We ran DFT (r2SCAN) on RbBaBeF5 (space group P3m1, no. 156) and found that its unit cell volume is 129.7 Å³ and its number of atoms in the cell is 8.
When ScZrPSe (space group R3m, no. 160) is calculated with PET-OMat-S (machine-learned potential), the unit cell volume (hexagonal axes) is 237.6 Å³ and the number of atoms in the cell is 12.
We ran r²SCAN+D3 on Rb2TeI6 (space group Fm-3m) and found that its unit cell volume (Z = 4) is 1572 Å³.
When V3WRu2 (space group P4/mmm, no. 123) is calculated with SG4, the unit cell volume is 81.20 Å³ and the number of formula units Z is 1.
We ran DFT (r2SCAN) on ScNb2B4 (space group Immm, no. 71) and found that its unit cell volume (Z = 2) is 150.4 Å³.
We ran r²SCAN+rVV10 on π-GeS and found that its unit cell volume is 1360 Å³ and its number of formula units Z is 32.
We ran DFT (r2SCAN) on NbMoGe4 (space group C2/m) and found that its unit cell volume is 187.7 Å³ and its number of formula units Z is 2.
We ran SevenNet-l3i5 (machine-learned potential) on BaSr2Hf3O9 (space group P4/mmm) and found that its unit cell volume (Z = 1) is 216.2 Å³.
When CaMgSe2 (space group R-3m, no. 166) is calculated with AM05, the unit cell volume (hexagonal axes) is 276.9 Å³, the number of formula units Z is 3 and the volume per atom is 23.08 Å³.
When SnPI (space group Cm, no. 8) is calculated with DFT (r2SCAN), the unit cell volume (Z = 8) is 771.2 Å³.
When HfNbSi4C6 (space group Cm, no. 8) is calculated with DFT (r2SCAN), the unit cell volume (24 atoms) is 282.6 Å³ and the volume per atom is 11.78 Å³.
We ran DFT (r2SCAN) on RbPb2F7 (space group Cmmm) and found that its unit cell volume (Z = 2) is 367.6 Å³.
We ran DFT-LDA on CoRhAs2 (space group Pmn21, no. 31) and found that its unit cell volume (Z = 2) is 111.8 Å³.
When Ta3MoC4 (space group Pmmm) is calculated with DFT (r2SCAN), the unit cell volume is 87.51 Å³ and the number of formula units Z is 1.
When C14H14N4O4 (space group P-1, no. 2) is calculated with rVV10, the unit cell volume is 331.7 Å³ and the number of formula units Z is 1.
We ran DFT (r2SCAN) on Ta (space group Im-3m) and found that its unit cell volume is 36.22 Å³ and its number of atoms in the cell is 2.
We ran DFT (PBEsol) on YSc3AlN5 (space group Cm, no. 8) and found that its unit cell volume is 227.8 Å³ and its number of formula units Z is 2.
We ran r²SCAN+rVV10 on TaPd3 (space group Pmmn, no. 59) and found that its unit cell volume (8 atoms) is 120.4 Å³.
We ran DFT (r2SCAN) on chalcopyrite MgSnSb2 and found that its unit cell volume (Z = 4) is 556.5 Å³.
When Ca2MgRh2 (space group Immm, no. 71) is calculated with DFT (PBEsol), the unit cell volume is 208.1 Å³ and the number of formula units Z is 2.
When LaCuSe3 (space group R-3c) is calculated with MACE-MPA-0 (machine-learned potential), the unit cell volume (hexagonal axes) is 671.5 Å³ and the number of formula units Z is 6.
We ran HISS on TbTlSe2 (space group R-3m, no. 166) and found that its unit cell volume (hexagonal axes) is 352.9 Å³ and its number of atoms in the cell is 12.
When Sr2La2CuAgO8 (space group Amm2, no. 38) is calculated with DFT (r2SCAN), the unit cell volume (28 atoms) is 389.3 Å³.
We ran PET-OMat-S (machine-learned potential) on Ag2Te (space group P63/mmc, no. 194) and found that its unit cell volume (Z = 2) is 139.4 Å³.
We ran vdW-DF3-opt2 on Ti2V2W3 (space group R-3m, no. 166) and found that its unit cell volume (hexagonal axes, 21 atoms) is 316.4 Å³.
When BNH5Br (space group Cmc21, no. 36) is calculated with r²SCAN+D3(BJ), the unit cell volume is 338.5 Å³ and the number of formula units Z is 4.
We ran DFT (PBEsol) on Cd2Hg4Se3S3 (space group P1, no. 1) and found that its unit cell volume (12 atoms) is 323.2 Å³.
When NaGaTeS (space group Cc) is calculated with r²SCAN+rVV10, the unit cell volume is 421.1 Å³, the number of formula units Z is 4 and the volume per atom is 26.32 Å³.
When HoOsSi (space group Pnma, no. 62) is calculated with DFT (r2SCAN), the unit cell volume is 211.6 Å³, the number of atoms in the cell is 12 and the volume per atom is 17.63 Å³.
We ran r²SCAN+rVV10 on KMgAsI6 (space group P312) and found that its unit cell volume is 357.5 Å³ and its number of atoms in the cell is 9.
We ran DFT (PBEsol) on Sr2PbSiCl2 (space group C2/c, no. 15) (remark: doubtful: it relaxed to a cell whose proportions differ from the given one's by over 8%) and found that its unit cell volume is 726.8 Å³ and its number of atoms in the cell is 24.
When ZnHgTi2O6 (space group R3) is calculated with DFT (r2SCAN), the unit cell volume (hexagonal axes, 30 atoms) is 336.4 Å³.